Calculated properties

HSE run on tetragonal Hf8In (I4/mmm, no. 139) finished: heat of formation = -0.04 eV per atom
rSCAN run on Hf2AgIn (P4/mmm) finished: heat of formation = -0.09 eV per atom
r²SCAN run on monoclinic CdNpO6Pb2 (P21/c, no. 14) finished: heat of formation = -2.00 eV per atom
r²SCAN run on rhombohedral CuF6Ga (R-3, no. 148) finished: heat of formation = -2.26 eV per atom
r²SCAN run on cubic BPt2 (Pa-3, no. 205) finished: heat of formation = -0.23 eV per atom
r²SCAN run on orthorhombic Bi2O9W2 (Pbcn, no. 60) finished: heat of formation = -1.99 eV per atom
r²SCAN run on La2Rh4AgSn3 (P-4m2) finished: heat of formation = -0.69 eV per atom
r²SCAN run on hexagonal Ag9InSn2 (P-6m2, no. 187) (remark: doubtful: it includes the strain energy of another functional's geometry) finished: heat of formation = 0.10 eV per atom